{"formula": "TmPt2Si", "sg": "Pnma", "xc": "DFT-r2SCAN", "shortest Pt–Si bond length [angstrom]": 2.46, "shortest Tm–Si bond length [angstrom]": 2.91}